Simulation summary

Within hybrid DFT (HSE06), triclinic FeS2O6 (space group P-1) is found to have an electronic permittivity of 2.59, a refractive index of 1.61, a birefringence of 0.107, a reflectance below the gap of 0.054 and an electronic polarisability of 10.7 Å³ per formula unit. Within DFT (r2SCAN), orthorhombic ZrMo2O8 is found to have an electronic permittivity of 3.46, an ionic permittivity of 8.35, a refractive index of 1.86, a birefringence of 0.065, a reflectance below the gap of 0.091 and an electronic polarisability of 21.5 Å³ per formula unit. Within DFT (r2SCAN), K4SrU3O12 (space group Im-3m) (remark: has imaginary modes) is found to have an electronic permittivity of 4.05, a refractive index of 2.01, a birefringence of 0.000, a reflectance below the gap of 0.113, an electronic polarisability of 39.7 Å³ per formula unit and a highest polar longitudinal frequency of 771 cm-1. rhombohedral SiP2S6 (space group R3) was studied in hybrid DFT (HSE06), where its electronic permittivity equals 6.08, its refractive index equals 2.47, its birefringence equals 0.573, its reflectance below the gap equals 0.179 and its electronic polarisability equals 27.7 Å³ per formula unit. Cs2LiScCl6 (space group R-3m) was studied in hybrid DFT (HSE06), where its electronic permittivity equals 2.89, its refractive index equals 1.70, its birefringence equals 0.006, its reflectance below the gap equals 0.067 and its electronic polarisability equals 24.8 Å³ per formula unit. monoclinic PS3F (space group Pc) was studied in r2SCAN and r2SCAN+rVV10, where its electronic permittivity equals 3.93, its ionic permittivity equals 0.80, its refractive index equals 1.98, its birefringence equals 0.182, its reflectance below the gap equals 0.108 and its electronic polarisability equals 13.2 Å³ per formula unit. Mg3MoO6 (space group R3) was studied in hybrid DFT (HSE06), where its electronic permittivity equals 3.92, its lowest optical vibration at Γ equals 201 cm⁻¹ and its highest vibration at Γ, with the longitudinal shift equals 844 cm⁻¹. Within hybrid DFT (HSE06), rhombohedral RbIn3Cr2O8(OH)6 (space group R-3m) is found to have an electronic permittivity of 2.99, a refractive index of 1.73, a birefringence of 0.018, a reflectance below the gap of 0.071 and an electronic polarisability of 30.5 Å³ per formula unit.